Computed values

| Formula | Space group | Theory | Real part of the dielectric function at 633 nm | Dielectric loss factor ε″ at 633 nm wavelength |
|---|---|---|---|---|
| ordered ScIn₀.₇₅Al₀.₂₅ | P4/mmm, tetragonal | r²SCAN | 3.4 | 17 |